When CsMg4PAs2 [P4/mmm] is calculated with r2SCAN meta-GGA, the unit cell volume is 210.3 Å³ and the number of formula units Z is 1.

We ran PBE+D3(BJ) on In3Sb3SeTe4S4 [Cm] and found that its unit cell volume (30 atoms) is 802.3 Å³.

When Ga3N2P [No. 38] is calculated with PBE+D4, the unit cell volume (Z = 4) is 342.9 Å³ and the volume per atom is 14.29 Å³.

When Cs2K2Ba5O7 [P-3m1] is calculated with r2SCAN+rVV10, the unit cell volume is 372.0 Å³ and the number of formula units Z is 1.

When Y6Cu4AgAu [No. 139] is calculated with vdW-DF2, the unit cell volume (24 atoms) is 561.1 Å³ and the volume per atom is 23.38 Å³.

We ran DFT (PBEsol) on PdSeO4 [No. 15] and found that its unit cell volume is 379.4 Å³ and its number of atoms in the cell is 24.

We ran MACE-MPA-0+D3(BJ) (machine-learned potential) on HfZr2SiO8 [No. 115] and found that its unit cell volume is 130.6 Å³ and its number of formula units Z is 1.

When RbTiCuAs2 [I-4m2] is calculated with r2SCAN meta-GGA, the unit cell volume is 241.4 Å³ and the number of atoms in the cell is 10.